Calculated properties

crystal, symmetry, system, theory, remark, result
CsMgF3, Pm-3m, electrons, HSE06 + SOC, -, (PF/τ)_max (300 K) 2.8 ×10¹⁰ W/(m K² s); (PF/τ)_max (600 K) 7.7 ×10¹⁰ W/(m K² s); (PF/τ)_max (900 K) 14 ×10¹⁰ W/(m K² s)
rhombohedral perovskite BiAlO3, -, hole-type charge carriers, r2SCAN + SOC, -, (PF/τ)_max (300 K) 30 ×10¹⁰ W/(m K² s); (PF/τ)_max (600 K) 46 ×10¹⁰ W/(m K² s); (PF/τ)_max (900 K) 51 ×10¹⁰ W/(m K² s)
tetragonal Ba3Hf2O7, "I4/mmm, tetragonal", hole-type charge carriers, HSE06 + SOC, -, (PF/τ)_max (300 K) 26 ×10¹⁰ W/(m K² s); (PF/τ)_max (600 K) 37 ×10¹⁰ W/(m K² s); (PF/τ)_max (900 K) 41 ×10¹⁰ W/(m K² s)
AgZnAsS3, Cc, holes, r2SCAN + SOC, -, (PF/τ)_max (300 K) 13 ×10¹⁰ W/(m K² s); (PF/τ)_max (600 K) 24 ×10¹⁰ W/(m K² s); (PF/τ)_max (900 K) 27 ×10¹⁰ W/(m K² s)
monoclinic In6S7 (hexaindium heptasulfide), "P21/m, monoclinic", electrons in the conduction band, HSE06 + SOC, -, maximum power factor divided by relaxation time at 300 K with a Seebeck coefficient magnitude of at least 100 μV/K 6.2 ×10¹⁰ W/(m K² s)
tetragonal AgAlGeSe4, "I-4, tetragonal", electrons in the conduction band, HSE06 + SOC, -, (PF/τ)_max (300 K) 6.7 ×10¹⁰ W/(m K² s); (PF/τ)_max (600 K) 20 ×10¹⁰ W/(m K² s); (PF/τ)_max (900 K) 33 ×10¹⁰ W/(m K² s)
rhombohedral Sb2S3 (antimony trisulfide), "R-3m, rhombohedral", electrons in the conduction band, r2SCAN + SOC, "The undoped crystal's own electrons and holes change the coefficient by 10 μV/K or more up to 10¹⁸ per cm³ at 600 K and up to 10¹⁹ at 900 K, and the second set's often at heavier doping and lower temperature too. Those values hang on the gap, and on giving electrons and holes the same relaxation time. r2SCAN usually makes a gap too narrow. HSE06 gives these bands a gap of 0.70 eV", (PF/τ)_max (300 K) 3.7 ×10¹⁰ W/(m K² s); (PF/τ)_max (600 K) 9.3 ×10¹⁰ W/(m K² s); (PF/τ)_max (900 K) 27 ×10¹⁰ W/(m K² s)
triclinic Y6NiBr10, "P-1, triclinic", hole-type charge carriers, r2SCAN + SOC, "The undoped crystal's own electrons and holes change the coefficient by 10 μV/K or more up to 10¹⁹ per cm³ at 600 K and up to 10²⁰ at 900 K, and the second set's often at heavier doping and lower temperature too. Those values, of which some even have their sign reversed, hang on the gap, and on giving electrons and holes the same relaxation time. r2SCAN usually makes a gap too narrow. HSE06 gives these bands a gap of 0.86 eV", (PF/τ)_max (300 K) 7.9 ×10¹⁰ W/(m K² s); (PF/τ)_max (600 K) 11 ×10¹⁰ W/(m K² s); (PF/τ)_max (900 K) 11 ×10¹⁰ W/(m K² s)
YbGa5, I4/mmm, electrons, r2SCAN + SOC, "The undoped crystal's own electrons and holes change the coefficient by 10 μV/K or more up to 10²¹ per cm³ at 300 K, up to 10²¹ at 600 K and up to 10²¹ at 900 K, and the second set's often at heavier doping and lower temperature too. Those values hang on the overlap, and on giving electrons and holes the same relaxation time. r2SCAN can close a real gap", (PF/τ)_max (300 K) 21 ×10¹⁰ W/(m K² s)
tetragonal Na3RuH7, "P42/mnm, tetragonal", hole-type charge carriers, r2SCAN + SOC, "The holes are so heavy that they may hop rather than move in bands, which the calculation assumes", (PF/τ)_max (300 K) 2.8 ×10¹⁰ W/(m K² s); (PF/τ)_max (600 K) 3.0 ×10¹⁰ W/(m K² s); (PF/τ)_max (900 K) 2.8 ×10¹⁰ W/(m K² s)
orthorhombic TeF4 (tellurium tetrafluoride), "P212121, orthorhombic", electrons in the conduction band, HSE06 + SOC, -, (PF/τ)_max (300 K) 13 ×10¹⁰ W/(m K² s); (PF/τ)_max (600 K) 26 ×10¹⁰ W/(m K² s); (PF/τ)_max (900 K) 30 ×10¹⁰ W/(m K² s)
triclinic PtSi3P2, "P1, triclinic", electrons in the conduction band, HSE06 + SOC, -, maximum power factor divided by relaxation time at 300 K with a Seebeck coefficient magnitude of at least 100 μV/K 3.7 ×10¹⁰ W/(m K² s)